PAs (space group #160)
functional: r2SCAN
unit-cell volume (hexagonal axes): 118.3 Å³
number of formula units Z: 3

Ni$_2$AlB$_2$ (space group #10)
functional: PBEsol
unit-cell volume: 45.45 Å³
number of formula units Z: 1

MgMn$_6$Sn$_6$ (space group #191)
functional: r2SCAN
unit-cell volume: 248.0 Å³
number of formula units Z: 1

C$_{10}$H$_8$N$_2$O$_4$Zn (space group #2)
functional: r2SCAN+rVV10
unit-cell volume: 480.0 Å³
number of formula units Z: 2

hexagonal zirconium monoxide
functional: TM
unit-cell volume (6 atoms): 77.21 Å³

aluminum monoxycarbide (space group #187)
functional: LDA
unit-cell volume (4 atoms): 40.70 Å³

stishovite (SiO2) (space group P42/mnm)
functional: BKS (force field)
unit-cell volume (6 atoms): 45.75 Å³

SnGe$_3$O$_6$ (space group #146)
functional: r2SCAN+rVV10
unit-cell volume (hexagonal axes): 426.4 Å³
number of formula units Z: 3

Cu2HgI4 (space group P-42m)
functional: LDA
unit-cell volume (7 atoms): 207.7 Å³
volume per atom: 29.68 Å³

C4H5N3O5 (space group P-1)
functional: rVV10
unit-cell volume: 322.4 Å³
number of atoms in the cell: 34

Cd$_3$BiClI$_2$ (space group #6)
functional: PBEsol
unit-cell volume (Z = 1): 270.4 Å³

RbAgO (space group #139)
functional: PBE+D3(BJ)
unit-cell volume: 583.9 Å³
number of formula units Z: 8